Computed values

Within r²SCAN+U, sodium hexachlorotitanate(III) (Na3TiCl6) (P21/c, monoclinic) (remark: the magnetic order is undecided) is found to have a total spin moment of 1.0 μB/formula unit.